Simulation summary

r2SCAN predicts that LaYCo (space group Cm) has a modulus of elasticity in shear of 19.0 GPa, a Young's modulus of 49.0 GPa, a Poisson's ratio (μ) of 0.29, a volumetric mass density of 5.92 g/cm3, a K of 37.3 GPa and a universal anisotropy factor A_U of 0.50.